DFT results

Task: estimate the r2SCAN meta-GGA result for Mo5Cr (Cmmm).
Answer: saturation magnetization 0.039 T and spin polarization at E_F -4 %

Q: What does r2SCAN+U give for Cs2V3O8 (P4bm)?
A: The saturation magnetization is 0.048 T.